Calculations on Ta2CoAs in Amm2 with DFT (r2SCAN) yield a hull distance of 112 meV per atom, an E_coh of 6.19 eV atom⁻¹, a total DOS at the Fermi energy of 0.52 per eV per atom, a bare electronic specific heat coefficient γ of 4.88 mJ/(mol K²), a crystal density of 13.55 g cm⁻³ and a formation energy with SOC of -0.311 eV atom⁻¹.
With DFT (r2SCAN), we obtain for Pd6PtGa in P4/mmm, No. 123 a hull distance of 28 meV per atom, an E_coh of 4.39 eV atom⁻¹, a total DOS at the Fermi energy of 1.01 per eV per atom, a bare electronic specific heat coefficient γ of 18.96 mJ/(mol K²), a crystal density of 12.67 g cm⁻³ and a formation energy with SOC of -0.246 eV atom⁻¹.